Computed values

Within PBEsol, orthorhombic Rb2PdSe2 (Immm) is found to have a lowest zone-center optical phonon frequency (negative if imaginary) of 53.58 cm⁻¹, an average ε∞ of 6.460 and an orientationally averaged refractive index in the long-wavelength limit of 2.542. tetragonal HfIr4Al3 (P4/mmm) was studied in PBEsol, where its lowest zone-center optical phonon frequency (negative if imaginary) equals 87.88 cm⁻¹, its phonon-induced electrical resistivity parallel to the basal plane at 300 K equals 14.07 uOhm cm, its c-axis electron-phonon resistivity at 300 K equals 5.047 uOhm cm, its λep equals 0.277 and its mean free path of electrons at 300 K equals 22.33 nm. Within LDA, L12 Pt3Sn is found to have a lowest zone-center optical phonon frequency (negative if imaginary) of 91.67 cm⁻¹. Within PET-MAD-S 1.6 (machine-learned potential), cubic MgScPtZn (F-43m) is found to have a lowest zone-center optical phonon frequency (negative if imaginary) of 93.13 cm⁻¹.